formula	space group	method	plasma frequency [eV]	rms Fermi velocity [×10⁵ m/s]	resistivity times mean free path [×10⁻¹⁶ Ω m²]	lowest plasma frequency [eV]	highest plasma frequency [eV]	resistivity times mean free path along best axis [×10⁻¹⁶ Ω m²]
NiMg3Si3	C2/m	r2SCAN meta-GGA	4.38	6.48	17.5	3.44	5.47	12.0
GdCuSb2	P4/nmm	r2SCAN meta-GGA	4.60	7.51	20.6	2.00	5.45	15.4
Sc3YLa3Se8	R-3m	r²SCAN+rVV10	3.39	5.02	23.2	3.04	3.55	21.2
Al9La2Ca	R-3m	r2SCAN meta-GGA	3.24	4.16	21.2	3.07	3.32	20.6
AlGa2Ta2	C2/c	r2SCAN meta-GGA	3.71	4.53	16.9	3.48	4.01	14.5
SnZn2AuSr	I4mm	r2SCAN meta-GGA	5.36	8.89	15.8	4.97	6.05	14.5
Sc4AsP2S	P2/m	r2SCAN meta-GGA	3.99	7.14	22.2	3.93	4.03	21.8
V3MgRb2F12	C2/m	r²SCAN+U	0.61	1.01	162	0.03	1.06	55.5
Ni5Ti3P4	Pm	r2SCAN meta-GGA	1.55	1.51	34.7	1.43	1.72	29.6
Zr2MnGa2	P4/mbm	r2SCAN meta-GGA	1.84	1.67	26.9	1.75	2.01	23.2
Sc4GeSeS2	P2/m	r2SCAN meta-GGA	4.10	5.83	17.8	3.66	4.47	15.9
Al6Cu4La	P-6m2	r2SCAN meta-GGA	4.34	6.82	19.2	3.71	5.38	13.3
Zn5Ti	Cmmm	r2SCAN meta-GGA	3.99	4.82	16.8	3.71	4.42	13.9
Ca2Pt3Al5	Cmc21	r2SCAN meta-GGA	3.47	4.46	19.5	2.27	4.71	11.4
Zn3Mo2Ti4C3	C2/c	r2SCAN meta-GGA	1.89	1.62	24.5	1.70	2.21	18.9
Ga4PtPd	P4/mmm	r2SCAN meta-GGA	8.16	11.2	8.47	7.95	8.27	8.23